First-principles data

Q: What does Boltzmann equation in PET-MAD, on a structure that the potential relaxed and DFT didn't give for B<sub>4</sub>As<sub>3</sub>P [No. 215] (temperature: 300)?
A: The mean lattice thermal conductivity κ<sub>L</sub> at 300 K (BTE, machine learning potential) is 339.51 W m-1 K-1, the BTE-calculated κ<sub>latt</sub> in the direction of easiest heat flow at 300 K (ML interatomic potential) is 339.51 W m-1 K-1, the lattice thermal conductivity along the least conductive direction at 300 K (BTE, machine-learned potential) is 339.51 W m-1 K-1, the max-to-min anisotropy ratio of the phonon thermal conductivity at 300 K from BTE calculations with a machine-learned force field is 1.00, the average lattice thermal conductivity without isotope scattering at 300 K from the Boltzmann transport equation with a machine-learned interatomic potential is 356.01 W m-1 K-1 and the average phonon linewidth-to-frequency ratio at 300 K from the Boltzmann transport equation with a machine-learned interatomic potential is 0.11 %.

Q: What does Boltzmann equation in PET-OMat, on a structure that the potential relaxed and DFT didn't give for NiSnSi<sub>2</sub>O<sub>7</sub> [No. 5] (temperature: 300)?
A: The mean lattice thermal conductivity κ<sub>L</sub> at 300 K (BTE, machine learning potential) is 4.17 W m-1 K-1, the BTE-calculated κ<sub>latt</sub> in the direction of easiest heat flow at 300 K (ML interatomic potential) is 5.00 W m-1 K-1, the lattice thermal conductivity along the least conductive direction at 300 K (BTE, machine-learned potential) is 3.38 W m-1 K-1, the max-to-min anisotropy ratio of the phonon thermal conductivity at 300 K from BTE calculations with a machine-learned force field is 1.48, the average lattice thermal conductivity without isotope scattering at 300 K from the Boltzmann transport equation with a machine-learned interatomic potential is 4.20 W m-1 K-1 and the average phonon linewidth-to-frequency ratio at 300 K from the Boltzmann transport equation with a machine-learned interatomic potential is 2.60 %.

Q: What does Boltzmann equation in PET-MAD, on a structure that the potential relaxed and DFT didn't give for In<sub>2</sub>S<sub>3</sub> [No. 167] (temperature: 300)?
A: The mean lattice thermal conductivity κ<sub>L</sub> at 300 K (BTE, machine learning potential) is 3.52 W m-1 K-1, the BTE-calculated κ<sub>latt</sub> in the direction of easiest heat flow at 300 K (ML interatomic potential) is 4.41 W m-1 K-1, the lattice thermal conductivity along the least conductive direction at 300 K (BTE, machine-learned potential) is 3.07 W m-1 K-1, the max-to-min anisotropy ratio of the phonon thermal conductivity at 300 K from BTE calculations with a machine-learned force field is 1.43, the average lattice thermal conductivity without isotope scattering at 300 K from the Boltzmann transport equation with a machine-learned interatomic potential is 3.52 W m-1 K-1 and the average phonon linewidth-to-frequency ratio at 300 K from the Boltzmann transport equation with a machine-learned interatomic potential is 3.10 %.

Q: What does Boltzmann equation in PET-MAD, on a structure that the potential relaxed and DFT didn't give for TiTaIrPtSi<sub>2</sub> [No. 25] (temperature: 300)?
A: The mean lattice thermal conductivity κ<sub>L</sub> at 300 K (BTE, machine learning potential) is 33.25 W m-1 K-1, the BTE-calculated κ<sub>latt</sub> in the direction of easiest heat flow at 300 K (ML interatomic potential) is 35.22 W m-1 K-1, the lattice thermal conductivity along the least conductive direction at 300 K (BTE, machine-learned potential) is 30.75 W m-1 K-1, the max-to-min anisotropy ratio of the phonon thermal conductivity at 300 K from BTE calculations with a machine-learned force field is 1.15, the average lattice thermal conductivity without isotope scattering at 300 K from the Boltzmann transport equation with a machine-learned interatomic potential is 33.92 W m-1 K-1 and the average phonon linewidth-to-frequency ratio at 300 K from the Boltzmann transport equation with a machine-learned interatomic potential is 0.27 %.